Simulation summary

PtCuZn4 [C2/m]; r²SCAN; spectral reflectance R(λ) at 450 nm: 56 %; spectral reflectance R(λ) at 550 nm: 62 %; spectral reflectance R(λ) at 633 nm: 68 %; spectral reflectance R(λ) at 650 nm: 71 %
Na3ThTi2Te6 [C2/m]; r²SCAN+rVV10; calculated band-gap energy: 0.20 eV